DFT results

According to HSE06 hybrid DFT, the WCa₃O₆(01-12) surface in R-3 (outermost layer CaO₂, subsurface Ca, from the bulk band edges) has a surface ionization potential (IP) of 5.7 eV.